DFT results

At the r²SCAN level, hexagonal Gd3NiAlS7 in P6_3, no. 173 shows an isochoric heat capacity C_V at T = 50 K of 71 J/(mol K), an isochoric heat capacity C_V at T = 100 K of 162 J/(mol K), an isochoric heat capacity C_V at T = 200 K of 244 J/(mol K), an isochoric heat capacity C_V at T = 298 K of 271 J/(mol K), an isochoric heat capacity C_V at T = 600 K of 292 J/(mol K) and an isochoric heat capacity C_V at T = 1000 K of 296 J/(mol K).
According to r2SCAN+U, NiInGaF6 in P312 has a phonon contribution to the entropy (T = 50 K) of 36.9 J/(mol K), a phonon contribution to the entropy (T = 100 K) of 87.3 J/(mol K), a phonon contribution to the entropy (T = 200 K) of 179.1 J/(mol K), a phonon contribution to the entropy (T = 298 K) of 250.2 J/(mol K), a phonon contribution to the entropy (T = 600 K) of 394.2 J/(mol K) and a phonon contribution to the entropy (T = 1000 K) of 505.8 J/(mol K).